Calculated properties

We ran HSE06+SOC on hole transport in iridium(III) sulfide [Pbcn] and found that its Seebeck coefficient at 900 K (doping 1e+18 per cm³) is 663 μV/K, its Seebeck coefficient at 900 K (doping 1e+19 per cm³) is 466 μV/K, its Seebeck coefficient at 900 K (doping 1e+20 per cm³) is 278 μV/K and its Seebeck coefficient at 900 K (doping 1e+21 per cm³) is 132 μV/K. We ran r2SCAN on L12 Pt3In [Pm-3m] and found that its states at the Fermi level is 0.78 per eV per atom. We ran r2SCAN on K$_3$InSe$_3$ [C2/m] and found that its r2SCAN gap without the coupling is 2.46 eV. When Ti$_3$Rh$_2$Pt [P4/mmm] is calculated with r2SCAN, the Neel temperature is 123 K, the mean field temperature is 254 K, the Curie Weiss temperature is 236 K and the magnon bandwidth is 535 meV. We ran r2SCAN+rVV10 on C$_2$H$_6$AuO$_2$PS$_2$ [P-1] and found that its energy above hull is 133 meV/atom, its cohesive energy is 3.96 eV/atom, its density is 3.30 g/cm³ and its formation energy with spin-orbit coupling is -0.479 eV/atom. We ran derived from G0W0 from HSE06 on Tl2Sr2O5 [Cmc21] and found that its widening of HSE06's gap by G0W0 is 0.58 eV. When α-BiB3O6 [C2] is calculated with PET-OMAD-S (machine-learned potential), the lowest optical phonon at the zone centre (negative if imaginary) is 127.2 cm⁻¹. We ran MACE-MPA-0 (machine-learned potential) on magnesium boron nitride [P4/mmm] (biaxial ε$_∥$ = -2%, (001) plane) and found that its energy relative to the unstrained cell is 5.670 meV/atom and its mean in-plane stress, positive in tension is -4.345 GPa.